formula  space group  measured  theory  result
Ag5ScSe4  C2/m  -  r²SCAN  E_hull 63 meV/atom; cohesive energy 3.38 eV per atom; total density of states (TDOS) at EF 0.04 per eV per atom; unrenormalized Sommerfeld coefficient γ0 1.0 mJ/(mol K²); density 7.04 g cm⁻³
Zr3Rh2PdIn2Al  No. 38  -  r²SCAN  E_hull 3 meV/atom; cohesive energy 5.29 eV per atom; total density of states (TDOS) at EF 0.47 per eV per atom; unrenormalized Sommerfeld coefficient γ0 9.99 mJ/(mol K²); density 8.40 g cm⁻³
MgAg9In2  No. 123  -  r²SCAN  E_hull 7 meV/atom; cohesive energy 2.77 eV per atom; total density of states (TDOS) at EF 0.26 per eV per atom; unrenormalized Sommerfeld coefficient γ0 7.3 mJ/(mol K²); density 9.39 g cm⁻³
VCo4Ga5  No. 123  -  r²SCAN  E_hull 58 meV/atom; cohesive energy 3.97 eV per atom; total density of states (TDOS) at EF 0.24 per eV per atom; unrenormalized Sommerfeld coefficient γ0 5.6 mJ/(mol K²); density 8.62 g cm⁻³
LaYAsTe  R3m  -  r²SCAN+rVV10  E_hull 13 meV/atom; cohesive energy 5.37 eV per atom; total density of states (TDOS) at EF 0.41 per eV per atom; unrenormalized Sommerfeld coefficient γ0 3.88 mJ/(mol K²); density 6.16 g cm⁻³; formation energy per atom including spin-orbit coupling -1.833 eV per atom
CaScMg  P4/nmm  -  r²SCAN  E_hull 49 meV/atom; cohesive energy 2.62 eV per atom; total density of states (TDOS) at EF 0.59 per eV per atom; unrenormalized Sommerfeld coefficient γ0 4.20 mJ/(mol K²); density 2.06 g cm⁻³
HfTaC  P3m1  -  r²SCAN  E_hull 78 meV/atom; cohesive energy 7.99 eV per atom; total density of states (TDOS) at EF 0.77 per eV per atom; unrenormalized Sommerfeld coefficient γ0 5.46 mJ/(mol K²); density 13.79 g cm⁻³; formation energy per atom including spin-orbit coupling -0.684 eV per atom
PdSe2 (palladium diselenide)  No. 58  PdSe2 (distorted pyrite-type orthorhombic, Pbca): density 6.77 g/cm³  r²SCAN  E_hull 51 meV/atom; cohesive energy 3.33 eV per atom; total density of states (TDOS) at EF 0.58 per eV per atom; unrenormalized Sommerfeld coefficient γ0 4.08 mJ/(mol K²); density 7.03 g cm⁻³
VRh6Ge  P4/mmm  -  r²SCAN  E_hull 40 meV/atom; cohesive energy 5.50 eV per atom; total density of states (TDOS) at EF 0.62 per eV per atom; unrenormalized Sommerfeld coefficient γ0 11.68 mJ/(mol K²); density 11.3 g cm⁻³
Y2Ti4Zn3N3  C2/c  -  r²SCAN  E_hull 15 meV/atom; cohesive energy 5.01 eV per atom; total density of states (TDOS) at EF 0.39 per eV per atom; unrenormalized Sommerfeld coefficient γ0 10.9 mJ/(mol K²); density 5.85 g cm⁻³
Fe2Ni8Si  C2/m  -  r²SCAN  E_hull 66 meV/atom; cohesive energy 4.83 eV per atom; total density of states (TDOS) at EF 0.69 per eV per atom; unrenormalized Sommerfeld coefficient γ0 17.8 mJ/(mol K²); density 8.56 g cm⁻³
Y4GaTe2Se  No. 10  -  r²SCAN+rVV10  E_hull 5 meV/atom; cohesive energy 5.06 eV per atom; total density of states (TDOS) at EF 0.35 per eV per atom; unrenormalized Sommerfeld coefficient γ0 6.64 mJ/(mol K²); density 5.84 g cm⁻³; formation energy per atom including spin-orbit coupling -1.539 eV per atom
MoNi8  I4/mmm  -  r²SCAN  E_hull 28 meV/atom; cohesive energy 4.76 eV per atom; total density of states (TDOS) at EF 1.06 per eV per atom; unrenormalized Sommerfeld coefficient γ0 22.59 mJ/(mol K²); density 9.55 g cm⁻³
RhPdCuSb  F-43m  -  r²SCAN  E_hull 88 meV/atom; cohesive energy 4.25 eV per atom; total density of states (TDOS) at EF 0.55 per eV per atom; unrenormalized Sommerfeld coefficient γ0 5.20 mJ/(mol K²); density 10.83 g cm⁻³; formation energy per atom including spin-orbit coupling -0.249 eV per atom
Y2Zn17  No. 166  -  r²SCAN  E_hull 0.0 meV/atom; cohesive energy 2.03 eV per atom; total density of states (TDOS) at EF 0.21 per eV per atom; unrenormalized Sommerfeld coefficient γ0 9.3 mJ/(mol K²); density 7.30 g cm⁻³
BaNi5P2  No. 71  -  r²SCAN  E_hull 116 meV/atom; cohesive energy 4.51 eV per atom; total density of states (TDOS) at EF 0.70 per eV per atom; unrenormalized Sommerfeld coefficient γ0 13.20 mJ/(mol K²); density 7.00 g cm⁻³
Ni8Pt6Zn  P-1  -  r²SCAN  E_hull 43 meV/atom; cohesive energy 4.99 eV per atom; total density of states (TDOS) at EF 0.89 per eV per atom; unrenormalized Sommerfeld coefficient γ0 31.3 mJ/(mol K²); density 14.74 g cm⁻³; formation energy per atom including spin-orbit coupling -0.132 eV per atom
Cs2KCdF6  No. 225  -  r²SCAN  E_hull 0.0 meV/atom; cohesive energy 3.42 eV per atom; total density of states (TDOS) at EF 0.73 per eV per atom; unrenormalized Sommerfeld coefficient γ0 17.3 mJ/(mol K²); density 4.40 g cm⁻³
Rb5Np2Cl12  No. 2  -  r²SCAN+U  E_hull 66 meV/atom; total density of states (TDOS) at EF 0.45 per eV per atom; unrenormalized Sommerfeld coefficient γ0 19.9 mJ/(mol K²); density 3.53 g cm⁻³; D(EF) with spin-orbit interaction 0.49 per eV per atom
Nb4Re  No. 166  -  r²SCAN  E_hull 0.0 meV/atom; cohesive energy 6.85 eV per atom; total density of states (TDOS) at EF 0.75 per eV per atom; unrenormalized Sommerfeld coefficient γ0 8.85 mJ/(mol K²); density 10.79 g cm⁻³; formation energy per atom including spin-orbit coupling -0.188 eV per atom
Eu2Ni12P7  No. 174  -  r²SCAN  E_hull 47 meV/atom; cohesive energy 4.72 eV per atom; total density of states (TDOS) at EF 0.74 per eV per atom; unrenormalized Sommerfeld coefficient γ0 36.5 mJ/(mol K²); density 7.77 g cm⁻³
RhPdCuZn  No. 216  -  r²SCAN  E_hull 72 meV/atom; cohesive energy 3.98 eV per atom; total density of states (TDOS) at EF 0.86 per eV per atom; unrenormalized Sommerfeld coefficient γ0 8.08 mJ/(mol K²); density 10.58 g cm⁻³
Sr2Pt3Al5  No. 72  -  r²SCAN  E_hull 59 meV/atom; cohesive energy 4.76 eV per atom; total density of states (TDOS) at EF 0.38 per eV per atom; unrenormalized Sommerfeld coefficient γ0 9.0 mJ/(mol K²); density 7.50 g cm⁻³; formation energy per atom including spin-orbit coupling -0.887 eV per atom
Sc2Rh4Ir2B  No. 139  -  r²SCAN  E_hull 0.0 meV/atom; cohesive energy 6.40 eV per atom; total density of states (TDOS) at EF 0.49 per eV per atom; unrenormalized Sommerfeld coefficient γ0 10.35 mJ/(mol K²); density 11.72 g cm⁻³; formation energy per atom including spin-orbit coupling -0.813 eV per atom